barium chromium molybdenum telluride (BaCrMoTe4) (space group P-1, no. 2) by r²SCAN → unit cell volume (Z = 8) 1752 Å³
strontium ruthenium aluminum oxide (Sr2RuAlO6) (space group Fm-3m, no. 225) by SCAN+rVV10 (remark: not the ground state) → unit cell volume (Z = 4) 453.2 Å³
hafnium titanium oxide (Hf3TiO8) (space group Immm, no. 71) by LDA → conventional cell volume 275.0 Å³, number of atoms in the cell 24
titanium(III) oxide (space group P21, no. 4) by r2SCAN+U → volume of the unit cell (Z = 8) 447.2 Å³
wurtzite beryllium oxide by PET-OMAD-S (machine-learned potential) → unit cell volume 27.51 Å³, number of formula units Z 2
Ni-Ir-Ga compound NiIr3Ga4 (space group Im-3m, no. 229) by r²SCAN → cell volume 216.9 Å³, number of formula units Z 2, volume per atom 13.56 Å³
NaSmP2S6 (space group P21/c, no. 14) by optB88-vdW → unit cell volume 880.0 Å³, number of formula units Z 4
beryllium cadmium sulfide (BeCd3S4) (space group I-42m, no. 121) by GGA-PBEsol → unit cell volume 343.5 Å³, number of atoms in the cell 16, volume per atom 21.47 Å³
NiCu (space group Cmmm) by MACE-MPA-0 (machine-learned potential) → volume of the unit cell 45.86 Å³, number of formula units Z 2
EuPO3 (space group P21/c) by r²SCAN → volume of the unit cell (20 atoms) 302.4 Å³
Ga-Al-Bi compound GaAlBi2 (space group P-4m2, no. 115) by PBE+D3(BJ) → unit cell volume 127.9 Å³, number of formula units Z 1
tetragonal diplatinum silicide by r²SCAN → unit cell volume 92.64 Å³, number of atoms in the cell 6